Compound	Space group	Method	Remark	Total magnetic moment [μB/formula unit]
CuIn5Te8	C2, No. 5	r2SCAN meta-GGA	-	0.00
SnSO4	P21/m	r²SCAN+rVV10	-	0.00
CoNi6Cu	P4/mmm, No. 123	r2SCAN meta-GGA	the magnetic order is undecided	0.00
Hf2Si	I4/mcm, No. 140	optB86b-vdW	-	0.00
AgCa2YSe4	Cmmm, No. 65	r2SCAN meta-GGA	-	0.00
hexagonal Ba2P2O7	-	r2SCAN meta-GGA	-	0.00
Cs3NiO3	Pbca, No. 61	r²SCAN+U	the magnetic order is undecided	0.00
Ti2SiO6	I-4	r2SCAN meta-GGA	-	0.00
PmNbO4	C2/c, No. 15	r2SCAN meta-GGA	4f moments left out	0.00
LaLuB2O6	P2_1/c, No. 14	r2SCAN meta-GGA	-	0.00
La6In2C	Fm-3m, No. 225	r2SCAN meta-GGA	the magnetic order is undecided	1.3
KPdIO5	Imma, No. 74	r²SCAN+rVV10	-	0.00